Simulation summary

AuPd₄Co (#47)
functional: r2SCAN
Vzz(Co): -3.38 ×10²¹ V/m²
size of the Co NMR quadrupolar coupling CQ: 34.3 MHz
highest pure quadrupole resonance frequency of cobalt: 7.18 MHz

CsLaN₄H₈ (#9)
functional: r2SCAN
Vzz(Cs): 6.72 ×10²¹ V/m²
electric field gradient asymmetry η at the cesium nucleus: 0.65
size of the Cs NMR quadrupolar coupling CQ: 0.557 MHz
highest pure quadrupole resonance frequency of cesium: 0.114 MHz
Vzz(La): 3.01 ×10²¹ V/m²
electric field gradient asymmetry η at the lanthanum nucleus: 0.58

Hf2VFeAl2 (Amm2)
functional: r2SCAN
Vzz(V): 1.85 ×10²¹ V/m²
electric field gradient asymmetry η at the vanadium nucleus: 0.73
size of the V NMR quadrupolar coupling CQ: 2.33 MHz
highest pure quadrupole resonance frequency of vanadium: 0.470 MHz

K₂PdS₂O₈ (#2)
functional: r2SCAN
Vzz(K): 1.43 ×10²¹ V/m²
electric field gradient asymmetry η at the potassium nucleus: 0.71
size of the K NMR quadrupolar coupling CQ: 2.08 MHz
highest pure quadrupole resonance frequency of potassium: 1.12 MHz
Vzz(S): -3.06 ×10²¹ V/m²
electric field gradient asymmetry η at the sulfur nucleus: 0.71